Computed values

Compound & Symmetry & Method & Result \\
\hline
CoPtNi & P3m1 & EAM (force field) & cell volume (Z = 1) 36.64 Å³ \\
ZrMoN2 & P-6m2 & PET-OMAD-S (machine-learned potential) & volume of the conventional unit cell 42.70 Å³; number of atoms in the cell 4; volume per atom 10.67 Å³ \\
MgTe3O8 & C2/c & HSE06 & volume of the unit cell (48 atoms) 601.0 Å³; volume per atom 12.52 Å³ \\
wurtzite cadmium sulfide & P6_3mc & r²SCAN & conventional cell volume (Z = 2) 102.1 Å³ \\
B2NP & Pmm2 & PBE+D3(BJ) & unit-cell volume (8 atoms) 95.85 Å³ \\
Nb6AgPd3 & Amm2 & r²SCAN & unit cell volume 339.9 Å³; number of formula units Z 2 \\
Sc4As2S3 & I4/mmm & r²SCAN+rVV10 & volume of the conventional unit cell (Z = 2) 376.0 Å³ \\
Ti2RuAl & P4/mmm & r²SCAN & volume of the conventional unit cell 60.56 Å³; number of atoms in the cell 4 \\